First-principles data

intermetallic TiGaRuIr (#156), 3:3 superlattice; HSE (remark: doubtful: it includes the strain energy of another functional's geometry); formation energy: -0.93 eV/atom
Na2UTe2O10 (C2/m); r²SCAN; convex hull distance ΔE_hull: 28 meV/atom; E_coh per atom: 4.57 eV/atom; mass per unit volume: 5.55 g/cm^3; E_form (SOC): -1.869 eV/atom
AgCuSO4 (#82); r²SCAN; atomic volume: 13.3 A^3/atom
intermetallic Pt3Rh3Al2 (#47); rev-vdW-DF2 (remark: doubtful: it includes the strain energy of another functional's geometry); formation energy: -0.58 eV/atom
BaPt2B (Ima2); r²SCAN; imaginary dielectric function ε2 (interband only) at 0.5 eV: 42; imaginary dielectric function ε2 (interband only) at 0.75 eV: 21; imaginary dielectric function ε2 (interband only) at 1 eV: 14; imaginary dielectric function ε2 (interband only) at 1.25 eV: 23; imaginary dielectric function ε2 (interband only) at 1.5 eV: 18; imaginary dielectric function ε2 (interband only) at 2 eV: 14
sodium protactinium zirconium selenide (Na3Pa2ZrSe6) (#12); r²SCAN; D(EF) with spin-orbit interaction: 0.41 per eV per atom
tungsten molybdenum oxide (WMoO6) (#38), substitutional Ni on the W site; r2SCAN with HSE06 band edges; number of unpaired electrons in the +1 charge state: 1; number of unpaired electrons in the -4 charge state: 2
intermetallic Zr3RhPd2Al3 (#189); r²SCAN; absolute value of the nuclear quadrupole coupling constant of aluminum: 0.364 MHz; Al NQR frequency ν_NQR (highest line): 0.099 MHz